Calculated properties

Task: estimate the r²SCAN result for rhombohedral Ag3Y3TeS8 (R-3m, rhombohedral).
Answer: energy separation between the two highest valence bands 0.12 eV

Q: What does r²SCAN give for Ba2Al3O6F (P-1)?
A: The energy separation between the two highest valence bands is 0.04 eV.

Q: What does r²SCAN give for tetragonal Ni4Zr3As4 (I-42m, tetragonal)?
A: The energy separation between the two highest valence bands is 0.00 eV.

Q: What does r2SCAN+rVV10 give for triclinic C4H5N3O5 (P-1, triclinic)?
A: The energy separation between the two highest valence bands is 0.33 eV.

Q: What does r²SCAN give for orthorhombic PaCsTeO6 (Imma, orthorhombic)?
A: The energy separation between the two highest valence bands is 0.06 eV.

Q: What does r²SCAN give for β-CrHgO4?
A: The energy separation between the two highest valence bands is 0.04 eV.

Task: estimate the r2SCAN+rVV10 result for CsCdAs (P4/nmm).
Answer: energy separation between the two highest valence bands 0.00 eV

Task: estimate the r2SCAN+rVV10 result for C30H12F6N2O2S4 (P-1).
Answer: energy separation between the two highest valence bands 0.11 eV

Task: estimate the r²SCAN result for orthorhombic PtK2O2 (Immm, orthorhombic).
Answer: energy separation between the two highest valence bands 1.28 eV

Q: What does r2SCAN+rVV10 give for monoclinic GaTl3K2Br6 (C2/m, monoclinic)?
A: The energy separation between the two highest valence bands is 0.72 eV.

Task: estimate the r²SCAN result for orthorhombic Ba2P2O7 (Amm2, orthorhombic).
Answer: energy separation between the two highest valence bands 0.06 eV

Q: What does r²SCAN give for triclinic Hf7SrO15 (P-1, triclinic)?
A: The energy separation between the two highest valence bands is 0.07 eV.

Task: estimate the r²SCAN result for FrBe2F5 (C2).
Answer: energy separation between the two highest valence bands 0.01 eV

Task: estimate the r²SCAN result for tetragonal SnZnAg2S4 (I-4, tetragonal).
Answer: energy separation between the two highest valence bands 0.14 eV

Q: What does r2SCAN+rVV10 give for KLiCdSe2 (P3m1)?
A: The energy separation between the two highest valence bands is 0.00 eV.

Q: What does r2SCAN+rVV10 give for monoclinic YBaBr5 (C2/c, monoclinic)?
A: The energy separation between the two highest valence bands is 0.00 eV.